Calculated properties

At the r²SCAN+rVV10 level, the (0001) surface of CaTiBr6 in R3 shows a VBM depth below vacuum (semi-local functional) of 7.28 eV and a semilocal electron affinity χ = E_vac − EC of 5.52 eV. At the r²SCAN+rVV10 level, monoclinic Zn2HfTiN4 (010) in Pm, #6 shows a VBM depth below vacuum (semi-local functional) of 4.36 eV and a semilocal electron affinity χ = E_vac − EC of 2.59 eV. According to r²SCAN+rVV10, the (0001) surface of K3Ag3As2 in R-3m has a VBM depth below vacuum (semi-local functional) of 2.63 eV and a semilocal electron affinity χ = E_vac − EC of 1.34 eV. At the r²SCAN+rVV10 level, the (0001) surface of K3Cu3As2 in R-3m shows a VBM depth below vacuum (semi-local functional) of 2.24 eV and a semilocal electron affinity χ = E_vac − EC of 0.89 eV.